Computed values

CHGNet 0.3.0 (machine-learned potential) run on SnGeSi2O8 in Immm finished: unit cell volume = 228.0 Å³, number of formula units Z = 2, volume per atom = 9.501 Å³
DFT (PBEsol) run on ZrScPd16 in C2/m finished: unit cell volume (Z = 2) = 538.5 Å³
revPBE+D3 run on CuP2 in P2_1/c, monoclinic finished: unit cell volume = 181.0 Å³, number of formula units Z = 4
r²SCAN0 run on bcc Nb finished: unit cell volume = 35.88 Å³, number of atoms in the cell = 2
DFT (PBEsol) run on InHgO in P4/mmm, tetragonal finished: unit cell volume (Z = 1) = 56.65 Å³
r2SCAN meta-GGA run on Ce3Nd4PmN8 in R-3m, rhombohedral finished: unit cell volume (hexagonal axes, 48 atoms) = 801.1 Å³
r2SCAN meta-GGA run on TaV in P6_3/mmc, hexagonal finished: unit cell volume = 189.4 Å³, number of formula units Z = 6
HSE06 hybrid DFT run on CoCr2SnO6 in R3, rhombohedral finished: unit cell volume (hexagonal axes, Z = 3) = 312.1 Å³, volume per atom = 10.40 Å³
MACE-MPA-0 (machine-learned potential) run on PbZn4SeTe4 in R3m finished: unit cell volume (hexagonal axes) = 941.8 Å³, number of atoms in the cell = 30, volume per atom = 31.39 Å³
SevenNet-0 (machine-learned potential) run on PbS2 in Pnnm finished: unit cell volume (6 atoms) = 173.4 Å³, volume per atom = 28.90 Å³
SevenNet-0 (machine-learned potential) run on Hg2TiSe4 in C2, monoclinic finished: unit cell volume (14 atoms) = 407.9 Å³
r²SCAN+U+rVV10 run on CsMoCl6 in R3m, rhombohedral finished: unit cell volume (hexagonal axes, Z = 3) = 760.6 Å³
PET-OMat-S (machine-learned potential) run on Zr3GaN in Cmcm, orthorhombic finished: unit cell volume (20 atoms) = 345.0 Å³
r²SCAN+rVV10 run on Y6Sc3C2N6 in P-31m, trigonal finished: unit cell volume = 252.1 Å³, number of formula units Z = 1
r2SCAN meta-GGA run on CoFeO3 in R3c, rhombohedral finished: unit cell volume (hexagonal axes, Z = 6) = 275.7 Å³
DFT (PBEsol) run on Ta4Ge3Sn in Pm finished: unit cell volume = 149.2 Å³, number of formula units Z = 1
MACE-MPA-0 (machine-learned potential) run on wurtzite MgTe in P6_3mc, hexagonal finished: unit cell volume (Z = 2) = 137.9 Å³
SCAN run on AgIn2 in C2/m, monoclinic finished: unit cell volume = 130.6 Å³, number of formula units Z = 2
DFT-LDA run on InB3P4 in I-42m finished: unit cell volume (Z = 2) = 224.1 Å³
MACE-MPA-0 (machine-learned potential) run on Cs2ReCl6 in Fm-3m, cubic finished: unit cell volume (Z = 4) = 1208 Å³
DFT (PBEsol) run on VNbC2 in C2/m, monoclinic finished: unit cell volume = 238.3 Å³, number of formula units Z = 6, volume per atom = 9.928 Å³
r2SCAN meta-GGA run on CsRbCo2O5 in R3, rhombohedral finished: unit cell volume (hexagonal axes) = 571.3 Å³, number of atoms in the cell = 27
DFT (PBEsol) run on Ba4Ga in I4/m, tetragonal finished: unit cell volume = 468.3 Å³, number of formula units Z = 2
r²SCAN+D4 run on ZnSb2 in P-3m1 finished: unit cell volume (Z = 2) = 180.6 Å³